Computed values

* CoCuAs (P4/nmm): r²SCAN unit-cell volume (Z = 2) 78.56 Å³, volume per atom 13.09 Å³
* Cu2ZnGeSe4 (I-4): PBEsol unit-cell volume (16 atoms) 344.3 Å³
* W2CrMn (Fm-3m): AM05 unit-cell volume (Z = 4) 210.8 Å³
* RhZnCu4 (F-43m): HSE06 unit-cell volume 306.3 Å³, number of formula units Z 4, volume per atom 12.76 Å³
* BaCd2Sn2 (I4/mmm): r²SCAN unit-cell volume (Z = 2) 296.9 Å³
* HfTiNi6 (P-6m2): r²SCAN unit-cell volume 96.07 Å³, number of atoms in the cell 8
* Sc2Ir3Ga (P-3m1): r²SCAN unit-cell volume (12 atoms) 186.2 Å³
* IrZnGa2 (P42/mnm): r²SCAN unit-cell volume 280.6 Å³, number of formula units Z 4, volume per atom 17.54 Å³
* Nd2O3 (P-3m1): SevenNet-0 (machine-learned potential) unit-cell volume (Z = 1) 78.41 Å³, volume per atom 15.68 Å³
* Sb2SeTe2 (P2/m): vdW-DF3-opt2 unit-cell volume (10 atoms) 311.4 Å³
* CaRuGa5 (P4/mmm): r²SCAN unit-cell volume 127.4 Å³, number of atoms in the cell 7
* C13H12AgN3S2 (P-1): r²SCAN+rVV10 unit-cell volume (Z = 2) 658.4 Å³
* wurtzite InSb (P63mc): LDA unit-cell volume (Z = 2) 133.9 Å³
* tetradymite-type Hf2PTe2 (R-3m): r²SCAN+rVV10 unit-cell volume (hexagonal axes, 15 atoms) 370.7 Å³
* Ru2IrNiSi8 (P2/m): r²SCAN unit-cell volume 173.9 Å³, number of formula units Z 1
* Zn7ReO8(O2)4 (P1): r²SCAN unit-cell volume 294.2 Å³, number of formula units Z 1
* ZrPt (Pm-3m): r²SCAN unit-cell volume 37.36 Å³, number of formula units Z 1
* K4Sc3PaS8 (R-3m): r²SCAN unit-cell volume (hexagonal axes, 48 atoms) 1150 Å³, volume per atom 23.96 Å³
* In7P (P-6m2): PBE unit-cell volume 209.1 Å³, number of atoms in the cell 8
* gamma-SeO2: HSE06+D3 unit-cell volume 336.5 Å³, number of formula units Z 8
* YZn5 (P6/mmm): PBE unit-cell volume 103.2 Å³, number of formula units Z 1
* SrAuSb (P63/mmc): PET-OMat-S (machine-learned potential) unit-cell volume (Z = 2) 173.8 Å³
* MgHg2SSe2 (Cmc21): PET-OMAD-S (machine-learned potential) unit-cell volume (24 atoms) 637.2 Å³
* Pb3ZnSe4 (I-42m): r²SCAN+rVV10+SOC unit-cell volume 547.7 Å³, number of atoms in the cell 16
* KYbSiS4 (P21): vdW-DF3-opt2 unit-cell volume (Z = 2) 331.8 Å³
* NdAlSiGe (P3m1): PBEsol unit-cell volume 165.6 Å³, number of formula units Z 2
* PbZn4S5 (I4/mmm): PET-OMat-S (machine-learned potential) unit-cell volume (20 atoms) 383.1 Å³
* L10 CrPt: LDA unit-cell volume 25.99 Å³, number of formula units Z 1
* normal spinel Mg2SnO4: PET-OMAD-S (machine-learned potential) unit-cell volume 632.7 Å³, number of atoms in the cell 56
* Pt2Ge (P63/mmc): PBEsol unit-cell volume (Z = 2) 92.59 Å³
* cubic SnTiO3 (Pm-3m): PBEsol unit-cell volume 59.23 Å³, number of formula units Z 1
* La4Y2Sn3N2 (Imm2): r²SCAN unit-cell volume 622.1 Å³, number of formula units Z 2